HSE06 gives intermetallic InLuZn (P-62m, #189) a volume of the conventional unit cell of 194.6 Å³ and a number of atoms in the cell of 9.
r2SCAN+U gives chromium rhodium vanadium oxide (CrRh<sub>2</sub>VO<sub>6</sub>) (R3, #146) a volume of the conventional unit cell (hexagonal axes, 30 atoms) of 307.5 Å³.